Calculated properties

1. RbCd(CO3)F (P-6c2): DFT-r2SCAN K$_0$ 49 GPa
2. Ti2PdCuGa2 (P-6m2): DFT-r2SCAN K$_0$ 142 GPa
3. orthorhombic Co$_5$MoTi$_6$ (Immm): SevenNet-0 (machine-learned potential) K$_0$ 176 GPa
4. Ag2HgSnTeS3 (Cm): r2SCAN+rVV10 K$_0$ 46 GPa
5. BeCdSnO4 (I-4): DFT-r2SCAN K$_0$ 94 GPa
6. V6PdSi (Pm-3): DFT-r2SCAN K$_0$ 206 GPa
7. rock-salt lutetium monotelluride: DFT-r2SCAN K$_0$ 72 GPa
8. VMoAlGe3 (Cm): MACE-MPA-0 (machine-learned potential) K$_0$ 144 GPa